Computed values

At the SevenNet-l3i5 (machine-learned potential) level, monoclinic Ga2B2AsP3 [Pm] shows a unit cell volume of 129.0 Å³ and a number of atoms in the cell of 8. According to PET-OMAD-S (machine-learned potential), monoclinic GaAlIr2Ba4 [Pm] has a unit cell volume (8 atoms) of 294.9 Å³ and a volume per atom of 36.86 Å³. According to DFT (r2SCAN), TlCl [Fm-3m] has a unit cell volume (Z = 4) of 265.8 Å³. According to PBE+D3(BJ), monoclinic AlInTe3 [Cm] has a unit cell volume (10 atoms) of 288.2 Å³. At the DFT (PBE) level, rhombohedral SnPbSc2O6 [R3] shows a unit cell volume (hexagonal axes, Z = 3) of 404.1 Å³. At the rVV10 level, monoclinic CdPSeTe2 [C2/m] shows a unit cell volume (Z = 4) of 595.3 Å³. According to DFT (r2SCAN), cubic SnPdRhHf [F-43m] has a unit cell volume (16 atoms) of 275.7 Å³. According to r2SCAN+rVV10, monoclinic SnIn4Se2S6 [Cm] has a unit cell volume of 1258 Å³ and a number of formula units Z of 4. According to SevenNet-l3i5 (machine-learned potential), rhombohedral Sn5SSe3Te [R3m] has a unit cell volume (hexagonal axes) of 854.2 Å³ and a number of formula units Z of 3. At the DFT (r2SCAN) level, trigonal AlGa3N2P2 [P3m1] shows a unit cell volume of 124.4 Å³ and a number of formula units Z of 1. According to DFT (PBE), SrGaGeH [P3m1] has a unit cell volume of 78.65 Å³, a number of formula units Z of 1 and a volume per atom of 19.66 Å³. According to PET-OMAD-S (machine-learned potential), monoclinic Ge2BiSbTe5 [Cm] has a unit cell volume (18 atoms) of 550.1 Å³. At the DFT (r2SCAN) level, B-type samarium oxide shows a unit cell volume (Z = 6) of 448.5 Å³. According to r2SCAN+U, cubic NbCrRa2O6 [Fm-3m] has a unit cell volume of 545.6 Å³ and a number of formula units Z of 4. At the PET-OMAD-S+D3(BJ) (machine-learned potential) level, AgAl4InSe8 [P-42m] shows a unit cell volume (14 atoms) of 329.0 Å³. At the WC level, CsK2Cl3 [P-3m1] shows a unit cell volume (6 atoms) of 203.8 Å³. At the DFT (r2SCAN) level, trigonal AlCuAu [P3m1] shows a unit cell volume (Z = 1) of 43.83 Å³. According to DFT (PBEsol), tetragonal Cs2TeCl4IBr [I4mm] has a unit cell volume of 623.3 Å³, a number of atoms in the cell of 18 and a volume per atom of 34.63 Å³. At the DFT (r2SCAN) level, orthorhombic BiTl2IrO8 [Cmmm] shows a unit cell volume of 328.3 Å³ and a number of atoms in the cell of 24. According to DFT (r2SCAN), orthorhombic V3BC3 [Imm2] has a unit cell volume (14 atoms) of 111.6 Å³ and a volume per atom of 7.969 Å³. At the AM05 level, tetragonal AlInMn [P42/mmc] (remark: not the ground state) shows a unit cell volume of 107.2 Å³ and a number of atoms in the cell of 6. At the DFT (r2SCAN) level, hexagonal Al3Ca [P63/mmc] shows a unit cell volume of 487.7 Å³ and a number of formula units Z of 6. At the DFT (r2SCAN) level, triclinic Pu3CuRb2O12 [P-1] shows a unit cell volume of 307.3 Å³ and a number of formula units Z of 1. According to DFT (PBE), monoclinic Mn9Sc2Tb3Si7 [Pm] has a unit cell volume of 329.7 Å³ and a number of atoms in the cell of 21. According to r2SCANh, monoclinic Ta2Ti4O13 [C2/c] has a unit cell volume of 817.8 Å³, a number of formula units Z of 4 and a volume per atom of 10.76 Å³. According to r2SCAN+U, CeVO4F [Pnma] has a unit cell volume of 417.8 Å³ and a number of formula units Z of 4. According to DFT (PBEsol), orthorhombic SnTiS4 [Cmmm] has a unit cell volume (12 atoms) of 252.1 Å³ and a volume per atom of 21.01 Å³. At the HISS level, tetragonal GaAgMg2Te4 [I-42m] shows a unit cell volume (16 atoms) of 512.4 Å³ and a volume per atom of 32.02 Å³. At the SevenNet-0+D3(BJ) (machine-learned potential) level, triclinic SnTi2Si3O12 [P1] shows a unit cell volume of 277.1 Å³, a number of formula units Z of 1 and a volume per atom of 15.39 Å³. At the r2SCAN+rVV10 level, YC3N5 [Pmmn] shows a unit cell volume of 215.3 Å³ and a number of formula units Z of 2. According to MACE-MPA-0 (machine-learned potential), monoclinic ordered MgS0.5Se0.5 [Cm] has a unit cell volume (24 atoms) of 605.9 Å³. At the DFT (PBE) level, monoclinic Cd3Zn2S3Se2 [Cm] shows a unit cell volume (20 atoms) of 498.2 Å³ and a volume per atom of 24.91 Å³.